First-principles data

We ran r²SCAN on Mo2PuRbO8 [P-3m1] and found that its ΔEf is -2.51 eV/atom.

When AlGdCaO4 [I4mm] is calculated with r²SCAN, the magnetic moment per atom is 0.00 Bohr magnetons per atom.

We ran r2SCAN with HSE06 band edges on Sb on Bi's site in Ba2BiSbO6 [R-3] (in the growth that favours it most) and found that its defect formation enthalpy with the Fermi energy at midgap is 0.41 eV.

We ran r²SCAN on Ir2Mg3Ca2 [C2/m] and found that its hyperbolic bandwidth is 0.00 eV and its mean interband ε″ (800–2500 nm) is 37.

We ran r2SCAN+rVV10 with independent particles and G0W0's gap, where absorption reaches 1 per μm on Cs2Mg3Te4 [Ibam] (gap: G0W0, wavelength: 589, thickness: 500) (remark: 0.38 eV above the gap) and found that its optical absorption edge taken at α = 1 μm⁻¹ is 4.66 eV.

When Al2Te2Se [Imm2] is calculated with r2SCAN+rVV10, the average phonon frequency of the Al atoms is 289 1/cm, the average phonon frequency of the Te atoms is 106 1/cm and the average phonon frequency of the Se atoms is 128 1/cm.

When AuPdSr2As2 [P-6m2] is calculated with r²SCAN, the electron occupation of the 4d subshell per palladium atom is 9.5, the occupied Pd 4d band center relative to the Fermi level is -2.64 eV, the electron occupation of the 5d subshell per gold atom is 9.7, the occupied Au 5d band center relative to the Fermi level is -4.86 eV, the electron occupation of the 4s subshell per arsenic atom is 1.7 and the occupied As 4s band center relative to the Fermi level is -10.84 eV.

We ran r2SCAN+U on Pu2Tl2Br7 [Cmmm] and found that its Pu-projected spin moment magnitude from a calculation with spin-orbit coupling is 5.10 Bohr magnetons and its net μ_spin (SOC) is 10.73 μB per formula unit.

We ran r²SCAN on kullerudite (NiSe2) and found that its calculated electronic band gap is 0.35 eV.

We ran r2SCAN+rVV10 on PaLaSe4 [P4/mmm] and found that its energy above the convex hull is 56 meV/atom, its atomization energy per atom is 5.47 eV/atom, its crystallographic density Dx is 6.93 g/cm^3 and its energy of formation including the spin-orbit interaction is -1.827 eV/atom.

We ran r2SCAN-L on Hg3SSe2 [P3m1] and found that its volume per atom is 29.2 A^3/atom.

When Co on Zr's site in CaY2ZrO6 [R3] (in the growth that favours it most) is calculated with r2SCAN with HSE06 band edges (remark: further charges may be stable), the formation energy in the -3 charge state with the Fermi level at the valence band maximum is 12.75 eV.

We ran HSE06+BSE on V2Ba3O8 [R-3m] (external pressure of 4 GPa) and found that its EB of the lowest-lying direct exciton is 1.884 eV, its lowest dipole-allowed exciton energy is 3.814 eV and its index of refraction at 589 nm (excitons included) is 2.022.

We ran r²SCAN on Rb3NpO4(OH)2·H2O [P21/c] and found that its shear modulus μ is 10.7 GPa, its elastic modulus is 28.6 GPa, its Poisson's ratio ν is 0.33, its crystallographic density Dx is 4.61 g/cm^3, its bulk modulus under hydrostatic loading is 27.9 GPa and its universal elastic anisotropy index is 0.21.

We ran r2SCAN0 on Al4GaInAs6 [P3m1] and found that its calculated minimum direct energy gap is 2.317 eV.

When Be [P63/mmc] is calculated with SCAN, the N(E) within ~0.4 eV of EF is 0.059 states/eV per atom.